{"formula": "Cu6PtIrRh4", "sg": "No. 8", "xc": "DFT (PBEsol)", "unit cell volume (Z = 2) [Å³]": 305.9}